{"formula": "Ag₂CdGeS₄", "sg": "#31", "xc": "r²SCAN", "dimensionless Fröhlich hole–LO-phonon coupling strength": 1.0, "electron Fröhlich coupling constant": 0.47}